Calculated properties

Calculations on Pb4SnS3Se2 [Imm2] with SevenNet-l3i5 (machine-learned potential) yield a unit cell volume of 556.8 Å³, a number of formula units Z of 2 and a volume per atom of 27.84 Å³.
With DFT-r2SCAN, we obtain for ZrNi4Au [F-43m] a unit cell volume of 311.0 Å³ and a number of atoms in the cell of 24.
With CHGNet 0.3.0 (machine-learned potential), we obtain for NaLiVF6 [P312] a unit cell volume of 108.0 Å³ and a number of atoms in the cell of 9.
Calculations on TlHgSbS3 [P21/m] with r2SCAN+rVV10 yield a unit cell volume of 312.1 Å³, a number of atoms in the cell of 12 and a volume per atom of 26.01 Å³.